Calculated properties

At the MACE-MPA-0 (machine-learned potential) level, BaMn2Bi2 (I4/mmm) (remark: not the ground state) shows a conventional cell volume of 280.3 Å³ and a number of atoms in the cell of 10.
According to PBE+D3(BJ), TaWSe4 (P-6m2) has a unit cell volume (Z = 1) of 123.2 Å³ and a volume per atom of 20.54 Å³.
According to r²SCAN+rVV10, antiperovskite Yb3SnO has a conventional cell volume of 105.9 Å³ and a number of formula units Z of 1.
At the GFN1-xTB (tight binding) level, NbMo3S6Se2 (Pm) (remark: doubtful: it relaxed to a cell whose proportions differ from the given one's by over 8%) shows a cell volume V (12 atoms) of 211.8 Å³.
At the PBEsol level, YGaO2S (P4mm) shows a unit-cell volume of 76.10 Å³, a number of formula units Z of 1 and a volume per atom of 15.22 Å³.
According to r²SCAN, Li2CuHfO4 (I-4m2) has a unit cell volume (Z = 2) of 155.5 Å³ and a volume per atom of 9.720 Å³.
At the r²SCAN+U level, KFe3(HPO4)2(H2PO4)F2 (C2/c) shows a cell volume (Z = 4) of 1122 Å³.
According to rVV10, AgGaP2S6 (C2) has a unit cell volume of 425.3 Å³ and a number of atoms in the cell of 20.
At the r²SCAN level, La2AgAl3 (P63/mmc) shows a unit cell volume of 268.3 Å³ and a number of atoms in the cell of 12.
According to rVV10, delafossite AgGaO2 (R-3m) has a volume of the unit cell (hexagonal axes, 12 atoms) of 151.8 Å³ and a volume per atom of 12.65 Å³.
According to PBEsol, ScMnAsO (P4/nmm) has a cell volume V (8 atoms) of 109.4 Å³.
According to PBE+U, Gd2ZnTiO6 (P21/c) has a unit cell volume (Z = 2) of 240.6 Å³.
According to PET-OMat-S (machine-learned potential), Ti2NbPt (Fm-3m) has a unit cell volume of 257.8 Å³ and a number of atoms in the cell of 16.
At the PBEsol level, Co4Cu (I4/m) shows a unit cell volume of 105.7 Å³ and a number of formula units Z of 2.
At the HISS level, BaSr5S2Se4 (C2/m) shows a cell volume of 730.4 Å³, a number of atoms in the cell of 24 and a volume per atom of 30.43 Å³.
At the r²SCAN level, Er2O2(CN2) (P-3m1) shows a unit cell volume of 93.87 Å³ and a number of atoms in the cell of 7.